Simulation summary

Pt$_3$Sc$_2$Sr (P4/mmm, no. 123) by DFT-r2SCAN → DOS(E$_F$) 0.53 per eV per atom
C6H4HgN4S2 (C2/c) by r2SCAN+rVV10 → intralayer electron effective mass 4.3 mₑ, density-of-states mass of conduction electrons 5.7 mₑ, effective density of states in the conduction band at room temperature 3.4e+20 cm⁻³, energy difference between the first and second conduction bands 0.08 eV, effective mass (holes) 2.1 mₑ, in-plane hole mass 1.7 mₑ
ZrWMo$_2$S$_6$Te$_2$ (Cm, no. 8) by r2SCAN+D3(BJ) → average distance from W to its 3 nearest neighbors 2.400 Å, average distance from Mo to its 3 nearest neighbors 2.420 Å
Cd$_4$AsPAt$_2$ (I$\bar{4}$, no. 82) by SCAN → mixing enthalpy with respect to I$\bar{4}$2d Cd$_2$PAt and I$\bar{4}$2d Cd$_2$AsAt 0.954 meV per atom
BiAg$_5$Pd$_6$ (Cmmm, no. 65) by DFT-r2SCAN → DOS(E$_F$) 0.30 per eV per atom
HfY$_3$O (Pm$\bar{3}$m, no. 221) by SevenNet-l3i5 (machine-learned potential) → frequency of the lowest Γ-point optical mode (negative values denote imaginary frequencies) 80.04 cm^-1
Al$_5$As$_3$Se$_3$ (Cm, no. 8) by DFT-HSE06 → formation energy from the elements -0.77 eV/atom
Sr2Al7 (P-3m1) by DFT-r2SCAN → formation energy from the elements -0.19 eV/atom
Mg6ZrS8 (Fm-3m) by DFT-r2SCAN → K$_0$ 68 GPa
Hf$_2$Na$_5$F$_{13}$ (C2/m, no. 12), Pr-on-Na substitution (PrNa), at (0, 0, 0), Wyckoff 2a by r2SCAN with HSE06 band edges → ZPL energy for hole capture by the +1 charge state 7.07 eV, lattice relaxation energy for hole capture by the +1 charge state 1.87 eV, average phonon energy for hole capture in charge state +1 42 meV, lower bound on the Huang–Rhys factor S for hole capture in charge state +1 45.0, classical barrier for nonradiative hole capture in charge state +1 3.59 eV, peak emission energy E$_{em}$ for hole capture at charge +1 (if radiative) 5.19 eV
arsenic pentafluoride (AsF$_5$) (I4/m, no. 87), vacancy on the F sublattice (VF), Wyckoff position 8h (0.07, 0.26, 0) by r2SCAN+rVV10 with HSE06 band edges (remark: By its imaginary polar vibration the perfect crystal would distort at 0 K, and these numbers are for the undistorted form) → ZPL energy for hole capture by the 0 charge state 4.26 eV, lattice relaxation energy for hole capture by the 0 charge state 2.99 eV, average phonon energy for hole capture in charge state 0 42 meV, lower bound on the Huang–Rhys factor S for hole capture in charge state 0 71.1, classical barrier for nonradiative hole capture in charge state 0 0.13 eV, peak emission energy E$_{em}$ for hole capture at charge 0 (if radiative) 1.27 eV
BaAgP$_{0.5}$Sb$_{0.5}$ (P6$_3$/mmc, no. 194), randomly mixed alloy by DFT-HSE06 → calculated VBM–CBM gap 0.66 eV
Sn$_5$Rh$_6$B$_2$ (P$\bar{6}$2m, no. 189), conduction-band electrons by HSE06 with spin–orbit coupling → Seebeck coefficient S at T = 900 K and doping concentration 1e+18 cm⁻³ 4 μV/K, Seebeck coefficient S at T = 900 K and doping concentration 1e+19 cm⁻³ 4 μV/K, Seebeck coefficient S at T = 900 K and doping concentration 1e+20 cm⁻³ 4 μV/K, Seebeck coefficient S at T = 900 K and doping concentration 1e+21 cm⁻³ -2 μV/K
CsK2Ca2Cl7 (I4/mmm) by r2SCAN+rVV10 → average volume of cesium atoms by Bader partitioning 38.4 Å³, average volume of potassium atoms by Bader partitioning 23.9 Å³, average volume of calcium atoms by Bader partitioning 12.4 Å³, average volume of chlorine atoms by Bader partitioning 35.8 Å³
PtTe$_2$S$_6$ (C2/m, no. 12) by r2SCAN+rVV10 → m$_h$* (∥ b) 0.80 mₑ, valence-band hole effective mass at an angle of 4° to c 0.95 mₑ, hole effective mass at 4 degrees from the direction perpendicular to the bc plane 2.4 mₑ
wurtzite gallium(III) nitride (P6$_3$mc, no. 186), defect pair of a Be-on-Ga substitution and a Cd-on-Ga substitution (BeGa–CdGa) by DFT-r2SCAN (remark: the host may rearrange around Be_Ga–Cd_Ga(+1)) → binding energy (positive means attraction) for Be$_{Ga}^{0}$ + Cd$_{Ga}^{+}$ → (Be$_{Ga}$-Cd$_{Ga}$)$^{+}$ -0.02 eV
Cd$_3$Y (Cmcm, no. 63) by DFT-r2SCAN → n(Y 4d) per atom summed over filled states 2.8, barycentre of the filled part of the Y 4d band referenced to the Fermi energy -1.61 eV, n(Cd 4d) per atom summed over filled states 10, barycentre of the filled part of the Cd 4d band referenced to the Fermi energy -9.10 eV
SnHgCu$_2$Te$_3$Se (Cm, no. 8) by HSEsol → cell volume per atom 27.9 Å³/atom
Y2Ga3 (Fdd2) by DFT-r2SCAN (remark: metallic, and in good metals electrons carry most of the heat) → Pugh ratio (K/G) 1.67, longitudinal speed of sound 4.83 km s⁻¹, shear sound velocity 2.79 km s⁻¹, average elastic wave velocity v$_m$ 3.10 km s⁻¹, characteristic Debye temperature Θ 332 K, lower limit of lattice thermal conductivity 0.75 W/(m K)
La2WO6 (Pmn21), Ni on W's site, site 4b at 0.17 0.73 0.99 by r2SCAN with HSE06 band edges (remark: further charges may be stable) → number of unpaired electrons per defect of charge +2 0.00, number of unpaired electrons per defect of charge +1 3, number of unpaired electrons per defect of charge 0 0.00, number of unpaired electrons per defect of charge -2 0.00, number of unpaired electrons per defect of charge -3 1, number of unpaired electrons per defect of charge -4 2
Pd7SnBi2P2 (I4/mmm) by DFT-r2SCAN → formation energy from the elements -0.41 eV/atom
Pb$_3$SSe$_2$ (C2/c, no. 15) by PET-OMat-S (machine-learned potential) → G$_{VRH}$ 23.61 GPa, Hill Young's modulus E$_H$ 60.68 GPa, Poisson's ratio (Voigt–Reuss–Hill average) 0.285, polycrystalline longitudinal elastic wave velocity v$_l$ 3.185 km s⁻¹, polycrystalline shear wave velocity 1.747 km s⁻¹, θ$_D$ from elastic constants 188.7 K
SnIrRuSc (F$\bar{4}$3m, no. 216) by DFT-r2SCAN → CIELAB lightness L* 75, a* 6, CIE 1976 b* coordinate 6, CIELAB chroma C* 8
Ti6FeNi (I4/mmm) by DFT-r2SCAN → fractional change in magnetic moment per fractional change in volume 6.84, bulk modulus −V(∂P/∂V) 125 GPa